| compound | symmetry | case | functional | result |
|---|---|---|---|---|
| Sn₂AsTe | R3̄m, no. 166 | (101̄7) face | r2SCAN+rVV10 | γ_surf 0.44 J/m^2 |
| NpNb₂O₈ | C2/m, no. 12 | - | r²SCAN | DOS effective mass m_d* of the conduction band 27 m0; effective density of states for electrons at room temperature 3.6e+21 per cm³; energy difference from the first conduction band to the next with the same spin 0.21 eV; hole effective mass m_h* 44 m0; hole density-of-states effective mass 24 m0; effective DOS N_v (T = 300 K) 3e+21 per cm³ |
| Cu₇GaAl₄ | P1̄, no. 2 | - | r²SCAN | EFG V_zz (Ga) -1.05 ×10²¹ V/m²; η of the EFG at Ga 0.36; magnitude of C_Q(Ga) 4.36 MHz; Ga NQR frequency ν_NQR (highest line) 2.23 MHz |
| Ca₂PI (0001) (R3̄m) with a BaF₂ (111) (Fm3̄m) overlayer | - | - | r2SCAN+rVV10 | work per unit area to separate the interface into two free surfaces 0.182 J/m^2; shortest nearest-neighbor distance across the interface 3.44 Å; dipole-induced potential shift at the interface -0.102 eV |
| MgHfWO6 | P42nm | - | r²SCAN | r2SCAN gap without SOC 2.95 eV |
| NaLiOsBr6 | P-31c | - | r2SCAN+rVV10 | distance to the convex hull 32 meV atom⁻¹; cohesive energy 3.12 eV/atom; mass per unit volume 4.87 g cm⁻³; SOC-corrected formation energy -0.883 eV/atom |
| La₄Zn₃O₉ | Pnma, no. 62 | - | r²SCAN | effective electron mass in the a direction 0.63 m0; electron m* (∥ c) 0.67 m0; electron effective mass along the b axis 13 m0 |
| ScTi₂Fe₉ | R3̄m, no. 166 | - | r²SCAN | avg. Bader vol. (Sc) 10.9 Å^3; avg. Bader vol. (Ti) 11.2 Å^3; avg. Bader vol. (Fe) 14.3 Å^3 |